Calculated properties

PBEsol run on LiFeP (P4/nmm) finished: conventional cell volume = 77.40 Å³, number of formula units Z = 2